First-principles data

When RbCaPO4 (space group P21/m, #11) is calculated with r2SCAN shifted to the HSE06 gap, the threshold energy for direct absorption of 1 per micrometer is 7.56 eV, the theoretical energy difference ΔE (absorption onset minus band gap) is 0.80 eV, the threshold energy for direct absorption of 10 per micrometer is 8.32 eV, the direct-transition absorption coefficient α(589 nm) is 0.00 per μm and the ideal solar cell efficiency η (thickness L = 0.5 μm, direct absorption) is 0.0 %.
When C10H12S4 (space group P-1, #2) is calculated with r2SCAN+rVV10 shifted to the HSE06 gap, the threshold energy for direct absorption of 1 per micrometer is 3.13 eV, the theoretical energy difference ΔE (absorption onset minus band gap) is 0.19 eV, the threshold energy for direct absorption of 10 per micrometer is 3.56 eV, the direct-transition absorption coefficient α(589 nm) is 0.00 per μm and the ideal solar cell efficiency η (thickness L = 0.5 μm, direct absorption) is 3.8 %.
When CsRbAg2HfSe4 (space group P2, #3) is calculated with r2SCAN+rVV10 shifted to the HSE06 gap, the threshold energy for direct absorption of 1 per micrometer is 3.17 eV, the theoretical energy difference ΔE (absorption onset minus band gap) is 0.50 eV, the threshold energy for direct absorption of 10 per micrometer is 3.63 eV, the direct-transition absorption coefficient α(589 nm) is 0.00 per μm and the ideal solar cell efficiency η (thickness L = 0.5 μm, direct absorption) is 2.3 %.
We ran r2SCAN shifted to the HSE06 gap on LiY2TaO6 (space group R3, #146) and found that its threshold energy for direct absorption of 1 per micrometer is 6.22 eV, its theoretical energy difference ΔE (absorption onset minus band gap) is 0.05 eV, its threshold energy for direct absorption of 10 per micrometer is 6.31 eV, its direct-transition absorption coefficient α(589 nm) is 0.00 per μm and its ideal solar cell efficiency η (thickness L = 0.5 μm, direct absorption) is 0.0 %.
We ran r2SCAN+rVV10 shifted to the HSE06 gap on C10H8N2O4S (space group P-1, #2) and found that its threshold energy for direct absorption of 1 per micrometer is 3.18 eV, its theoretical energy difference ΔE (absorption onset minus band gap) is 0.03 eV, its threshold energy for direct absorption of 10 per micrometer is 3.42 eV, its direct-transition absorption coefficient α(589 nm) is 0.00 per μm and its ideal solar cell efficiency η (thickness L = 0.5 μm, direct absorption) is 2.9 %.
We ran r2SCAN+U shifted to the HSE06 gap on Ag2MgFeF7 weberite and found that its threshold energy for direct absorption of 1 per micrometer is 3.55 eV, its theoretical energy difference ΔE (absorption onset minus band gap) is 0.04 eV, its threshold energy for direct absorption of 10 per micrometer is 3.56 eV, its direct-transition absorption coefficient α(589 nm) is 0.00 per μm and its ideal solar cell efficiency η (thickness L = 0.5 μm, direct absorption) is 1.0 %.
We ran r2SCAN shifted to the HSE06 gap on NaGaOSe (space group Pmc21, #26) and found that its threshold energy for direct absorption of 1 per micrometer is 3.47 eV, its theoretical energy difference ΔE (absorption onset minus band gap) is 0.15 eV, its threshold energy for direct absorption of 10 per micrometer is 4.20 eV, its direct-transition absorption coefficient α(589 nm) is 0.00 per μm and its ideal solar cell efficiency η (thickness L = 0.5 μm, direct absorption) is 1.3 %.
When Rb2NaGaCl6 (space group P-3m1, #164) is calculated with r2SCAN+rVV10 shifted to the HSE06 gap, the threshold energy for direct absorption of 1 per micrometer is 5.07 eV, the theoretical energy difference ΔE (absorption onset minus band gap) is 0.33 eV, the threshold energy for direct absorption of 10 per micrometer is 5.68 eV, the direct-transition absorption coefficient α(589 nm) is 0.00 per μm and the ideal solar cell efficiency η (thickness L = 0.5 μm, direct absorption) is 0.0 %.
When NaTl3Be2F8 (space group P-3m1) is calculated with r2SCAN shifted to the HSE06 gap, the threshold energy for direct absorption of 1 per micrometer is 5.38 eV, the theoretical energy difference ΔE (absorption onset minus band gap) is 0.12 eV, the threshold energy for direct absorption of 10 per micrometer is 5.54 eV, the direct-transition absorption coefficient α(589 nm) is 0.00 per μm and the ideal solar cell efficiency η (thickness L = 0.5 μm, direct absorption) is 0.0 %.
When Rb4CuZn3F12 (space group I4/mmm, #139) is calculated with r2SCAN shifted to the HSE06 gap, the threshold energy for direct absorption of 1 per micrometer is 4.23 eV, the theoretical energy difference ΔE (absorption onset minus band gap) is 0.10 eV, the threshold energy for direct absorption of 10 per micrometer is 6.49 eV, the direct-transition absorption coefficient α(589 nm) is 0.00 per μm and the ideal solar cell efficiency η (thickness L = 0.5 μm, direct absorption) is 0.0 %.
We ran r2SCAN+U+rVV10 shifted to the HSE06 gap on C14H28CoN2O12 (space group P-1) and found that its threshold energy for direct absorption of 1 per micrometer is 3.25 eV, its theoretical energy difference ΔE (absorption onset minus band gap) is 0.03 eV, its threshold energy for direct absorption of 10 per micrometer is 3.35 eV, its direct-transition absorption coefficient α(589 nm) is 0.00 per μm and its ideal solar cell efficiency η (thickness L = 0.5 μm, direct absorption) is 1.8 %.
We ran r2SCAN shifted to the HSE06 gap on Bi2CuTaO6 (space group P21/c) and found that its threshold energy for direct absorption of 1 per micrometer is 3.06 eV, its theoretical energy difference ΔE (absorption onset minus band gap) is 0.35 eV, its threshold energy for direct absorption of 10 per micrometer is 3.43 eV, its direct-transition absorption coefficient α(589 nm) is 0.00 per μm and its ideal solar cell efficiency η (thickness L = 0.5 μm, direct absorption) is 3.8 %.
We ran r2SCAN shifted to the HSE06 gap on complex perovskite Ca3MgNb2O9 and found that its threshold energy for direct absorption of 1 per micrometer is 5.09 eV, its theoretical energy difference ΔE (absorption onset minus band gap) is 0.09 eV, its threshold energy for direct absorption of 10 per micrometer is 5.26 eV, its direct-transition absorption coefficient α(589 nm) is 0.00 per μm and its ideal solar cell efficiency η (thickness L = 0.5 μm, direct absorption) is 0.0 %.
We ran r2SCAN+rVV10 shifted to the HSE06 gap on C7H7NO2S (space group P21/c, #14) and found that its threshold energy for direct absorption of 1 per micrometer is 2.81 eV, its theoretical energy difference ΔE (absorption onset minus band gap) is 0.01 eV, its threshold energy for direct absorption of 10 per micrometer is 2.81 eV and its direct-transition absorption coefficient α(589 nm) is 0.00 per μm.
We ran r2SCAN+rVV10 shifted to the HSE06 gap on C9H16O5 (space group P21, #4) and found that its threshold energy for direct absorption of 1 per micrometer is 7.60 eV, its theoretical energy difference ΔE (absorption onset minus band gap) is 0.33 eV, its threshold energy for direct absorption of 10 per micrometer is 8.26 eV, its direct-transition absorption coefficient α(589 nm) is 0.00 per μm and its ideal solar cell efficiency η (thickness L = 0.5 μm, direct absorption) is 0.0 %.
We ran r2SCAN shifted to the HSE06 gap on Fr3RuH7 (space group Fmm2, #42) and found that its threshold energy for direct absorption of 1 per micrometer is 3.82 eV, its theoretical energy difference ΔE (absorption onset minus band gap) is 0.42 eV, its threshold energy for direct absorption of 10 per micrometer is 5.00 eV, its direct-transition absorption coefficient α(589 nm) is 0.00 per μm and its ideal solar cell efficiency η (thickness L = 0.5 μm, direct absorption) is 0.4 %.
We ran r2SCAN shifted to the HSE06 gap on ordered Zr0.5Ti0.5O2 (space group Cmmm, #65) and found that its threshold energy for direct absorption of 1 per micrometer is 4.37 eV, its theoretical energy difference ΔE (absorption onset minus band gap) is 0.68 eV, its threshold energy for direct absorption of 10 per micrometer is 4.66 eV, its direct-transition absorption coefficient α(589 nm) is 0.00 per μm and its ideal solar cell efficiency η (thickness L = 0.5 μm, direct absorption) is 0.0 %.
We ran r2SCAN shifted to the HSE06 gap on MgO (magnesium oxide) (space group R-3m, #166) and found that its threshold energy for direct absorption of 1 per micrometer is 5.88 eV, its theoretical energy difference ΔE (absorption onset minus band gap) is 0.05 eV, its threshold energy for direct absorption of 10 per micrometer is 6.71 eV, its direct-transition absorption coefficient α(589 nm) is 0.00 per μm and its ideal solar cell efficiency η (thickness L = 0.5 μm, direct absorption) is 0.0 %.
We ran r2SCAN shifted to the HSE06 gap on Sn2(PO4)2(SO4) (space group Cc, #9) and found that its threshold energy for direct absorption of 1 per micrometer is 6.08 eV, its theoretical energy difference ΔE (absorption onset minus band gap) is 0.79 eV, its threshold energy for direct absorption of 10 per micrometer is 6.64 eV, its direct-transition absorption coefficient α(589 nm) is 0.00 per μm and its ideal solar cell efficiency η (thickness L = 0.5 μm, direct absorption) is 0.0 %.
We ran r2SCAN+rVV10 shifted to the HSE06 gap on KZn2Cl5 (space group P21/m) and found that its threshold energy for direct absorption of 1 per micrometer is 5.80 eV, its theoretical energy difference ΔE (absorption onset minus band gap) is 0.08 eV, its threshold energy for direct absorption of 10 per micrometer is 6.51 eV, its direct-transition absorption coefficient α(589 nm) is 0.00 per μm and its ideal solar cell efficiency η (thickness L = 0.5 μm, direct absorption) is 0.0 %.
When KHC4O4Cl2 (space group P1) is calculated with r2SCAN shifted to the HSE06 gap, the threshold energy for direct absorption of 1 per micrometer is 4.43 eV, the theoretical energy difference ΔE (absorption onset minus band gap) is 0.01 eV, the threshold energy for direct absorption of 10 per micrometer is 4.58 eV, the direct-transition absorption coefficient α(589 nm) is 0.00 per μm and the ideal solar cell efficiency η (thickness L = 0.5 μm, direct absorption) is 0.0 %.
When RbKNaBr3 (space group P21/m) is calculated with r2SCAN+rVV10 shifted to the HSE06 gap, the threshold energy for direct absorption of 1 per micrometer is 5.32 eV, the theoretical energy difference ΔE (absorption onset minus band gap) is 0.21 eV, the threshold energy for direct absorption of 10 per micrometer is 6.15 eV, the direct-transition absorption coefficient α(589 nm) is 0.00 per μm and the ideal solar cell efficiency η (thickness L = 0.5 μm, direct absorption) is 0.0 %.
We ran r2SCAN+rVV10 shifted to the HSE06 gap on C6H14N2O9 (space group C2/c, #15) and found that its threshold energy for direct absorption of 1 per micrometer is 5.49 eV, its theoretical energy difference ΔE (absorption onset minus band gap) is 0.37 eV, its threshold energy for direct absorption of 10 per micrometer is 6.54 eV, its direct-transition absorption coefficient α(589 nm) is 0.00 per μm and its ideal solar cell efficiency η (thickness L = 0.5 μm, direct absorption) is 0.0 %.
We ran r2SCAN+rVV10 shifted to the HSE06 gap on AuAlS2 (space group C2/c) and found that its threshold energy for direct absorption of 1 per micrometer is 3.87 eV, its theoretical energy difference ΔE (absorption onset minus band gap) is 0.26 eV, its threshold energy for direct absorption of 10 per micrometer is 4.25 eV, its direct-transition absorption coefficient α(589 nm) is 0.00 per μm and its ideal solar cell efficiency η (thickness L = 0.5 μm, direct absorption) is 0.1 %.